formula & space group & functional & result \\
\hline
Cu$_5$Ag$_2$ & C2/m, #12 & r2SCAN meta-GGA & energy above hull 91 meV/atom; cohesive energy 3.51 eV/atom; states at Fermi level 0.28 per eV per atom; unenhanced Sommerfeld coefficient 4.62 mJ/(mol K²); density 9.61 g/cm³ \\
In$_2$SnTe & I$\bar{4}$2d, #122 & r2SCAN meta-GGA & lowest optical phonon at the zone centre (negative if imaginary) 35.81 cm⁻¹; mean linear thermal expansion coefficient at 300 K 7.176 10⁻⁶/K; mean Grüneisen parameter at 300 K 0.717; heat capacity at constant pressure at 300 K 97.60 J/(mol K); entropy at 298.15 K 186.16 J/(mol K) \\